Simulation summary

Within r2SCAN+rVV10 shifted to the HSE06 gap, Ba2AsP in Cm is found to have a computed absorption onset relative to the band gap of 0.28 eV, an energy at which direct absorption first reaches 10 per micrometre of 1.40 eV, an optical absorption coefficient for vertical transitions at a wavelength of 589 nm of 17 per μm and a theoretical maximum power conversion efficiency of a 0.5 μm thick solar cell from direct absorption of 9.4 %. Sb2S3 in C2/m was studied in r2SCAN+rVV10 shifted to the HSE06 gap, where its computed absorption onset relative to the band gap equals 0.14 eV, its energy at which direct absorption first reaches 10 per micrometre equals 2.43 eV, its optical absorption coefficient for vertical transitions at a wavelength of 589 nm equals 3.8 per μm and its theoretical maximum power conversion efficiency of a 0.5 μm thick solar cell from direct absorption equals 25.9 %.